First-principles data

ε-iron monosilicide [P2$_1$3] was studied in DFT-PBEsol, where its cell volume V (8 atoms) equals 86.51 Å³.

AlInGaBAs$_4$ [Pm] was studied in AM05, where its conventional cell volume (Z = 1) equals 175.0 Å³ and its volume per atom equals 21.88 Å³.

Within SCAN+rVV10, Sr$_3$Sc$_2$O$_7$ [I4/mmm] is found to have a conventional cell volume of 345.8 Å³ and a number of atoms in the cell of 24.

Within rev-vdW-DF2, Ga$_2$BiI [P-6m2] is found to have a unit cell volume of 271.6 Å³ and a number of atoms in the cell of 8.

Zr$_2$Pd$_3$PtSi$_4$ [C222] was studied in DFT-PBEsol, where its volume of the conventional unit cell equals 312.4 Å³ and its number of atoms in the cell equals 20.

Within SG4, Sn3GeTe4 [P4/mmm] is found to have a volume of the conventional unit cell (8 atoms) of 234.5 Å³.

Within r²SCAN+rVV10, Ga$_9$As$_8$N [P1] is found to have a conventional cell volume (Z = 3) of 1130 Å³.

Within DFT (r2SCAN), DyFeB4 [Pbam] is found to have a conventional cell volume of 228.7 Å³ and a number of formula units Z of 4.

Within r²SCAN+rVV10, La4AsP2Te [P2/m] is found to have a unit cell volume (Z = 1) of 235.8 Å³.

RbMgMnCl6 [C2] was studied in DFT (r2SCAN), where its unit cell volume (18 atoms) equals 517.6 Å³.

MgPb$_2$Zn$_5$Te$_8$ [P3m1] was studied in DFT-PBE, where its conventional cell volume equals 540.8 Å³ and its number of formula units Z equals 1.

Al$_5$As$_2$Sb$_3$ [R3m] was studied in DFT-PBEsol, where its cell volume V (hexagonal axes) equals 797.2 Å³ and its number of formula units Z equals 3.